First-principles data

Within r²SCAN + spin-orbit coupling, monoclinic ZnIn2SeS3 in P2/m, No. 10 is found to have a undoped carriers of each sign (900 K) of 2.1e+15 per cm³. Within r²SCAN + spin-orbit coupling, RuSi2 in Cmce (remark: The undoped crystal's own electrons and holes change the coefficient by 10 μV/K or more up to 10¹⁸ per cm³ at 900 K, and the second set's often at heavier doping and lower temperature too. Those values hang on the gap, and on giving electrons and holes the same relaxation time. HSE06 gives these bands a gap of 1.13 eV) is found to have a undoped carriers of each sign (600 K) of 2.4e+16 per cm³ and a undoped carriers of each sign (900 K) of 7.9e+17 per cm³. Within HSE06 + spin-orbit coupling, rhombohedral GeSb2Te4 in R3m, No. 160 is found to have a undoped carriers of each sign (300 K) of 8e+18 per cm³, a undoped carriers of each sign (600 K) of 2e+19 per cm³ and a undoped carriers of each sign (900 K) of 4.2e+19 per cm³. ilmenite-type TiSnO3 in R-3 was studied in r²SCAN + spin-orbit coupling, where its undoped carriers of each sign (900 K) equals 1.2e+17 per cm³. Within r²SCAN + spin-orbit coupling, orthorhombic Nb(S2)(P2S6) in Cmce, No. 64 (remark: The undoped crystal's own electrons and holes change the coefficient by 10 μV/K or more up to 10¹⁸ per cm³ at 900 K, and the second set's often at heavier doping and lower temperature too. Those values hang on the gap, and on giving electrons and holes the same relaxation time. r2SCAN usually makes a gap too narrow. HSE06 gives these bands a gap of 2.25 eV; The holes are so heavy that they may hop rather than move in bands, which the calculation assumes) is found to have a undoped carriers of each sign (900 K) of 5.5e+16 per cm³. orthorhombic Na2AgAs in Cmcm, No. 63 was studied in HSE06 + spin-orbit coupling, where its undoped carriers of each sign (600 K) equals 4e+14 per cm³ and its undoped carriers of each sign (900 K) equals 4.8e+16 per cm³. Within r²SCAN + spin-orbit coupling, AgCuZnGeTe4 in I-4 (remark: The undoped crystal's own electrons and holes change the coefficient by 10 μV/K or more up to 10²⁰ per cm³ at 300 K, up to 10²⁰ at 600 K and up to 10²⁰ at 900 K, and the second set's often at heavier doping and lower temperature too. Those values, of which some even have their sign reversed, hang on the overlap, and on giving electrons and holes the same relaxation time. r2SCAN can close a real gap. HSE06 gives these bands a gap of 0.19 eV) is found to have a undoped carriers of each sign (300 K) of 6.3e+19 per cm³, a undoped carriers of each sign (600 K) of 8.5e+19 per cm³ and a undoped carriers of each sign (900 K) of 1.2e+20 per cm³. Ga8As7P in F-43m was studied in r²SCAN + spin-orbit coupling, where its undoped carriers of each sign (600 K) equals 4.6e+14 per cm³ and its undoped carriers of each sign (900 K) equals 3.1e+16 per cm³. Within r²SCAN + spin-orbit coupling, monoclinic Sr2ZnSbN in P21/m, No. 11 (remark: The undoped crystal's own electrons and holes change the coefficient by 10 μV/K or more up to 10¹⁹ per cm³ at 900 K, and the second set's often at heavier doping and lower temperature too. Those values hang on the gap, and on giving electrons and holes the same relaxation time. r2SCAN usually makes a gap too narrow. HSE06 gives these bands a gap of 1.00 eV) is found to have a undoped carriers of each sign (600 K) of 1.1e+17 per cm³ and a undoped carriers of each sign (900 K) of 2e+18 per cm³. tetragonal BaZnBi2 in I4/mmm, No. 139 was studied in HSE06 + spin-orbit coupling, where its undoped carriers of each sign (300 K) equals 1.7e+20 per cm³, its undoped carriers of each sign (600 K) equals 2.3e+20 per cm³ and its undoped carriers of each sign (900 K) equals 3.2e+20 per cm³. Ba3In2P4 in C2/c was studied in r²SCAN + spin-orbit coupling, where its undoped carriers of each sign (900 K) equals 1.6e+16 per cm³. rhombohedral ordered CdTe0.25S0.75 in R3m, No. 160 was studied in HSE06 + spin-orbit coupling, where its undoped carriers of each sign (300 K) equals 3.6e+15 per cm³, its undoped carriers of each sign (600 K) equals 3.4e+17 per cm³ and its undoped carriers of each sign (900 K) equals 2e+18 per cm³.